hybrid DFT (HSE06) predicts that Fe1 P1 Pd1 in P4/nmm (remark: doubtful; without LO-TO splitting) has a top optical phonon of 397 cm-1.
DFT (r2SCAN) predicts that Mg2 S1 Se3 Zn2 in R3m (remark: without LO-TO splitting) has a top optical phonon of 375 cm-1.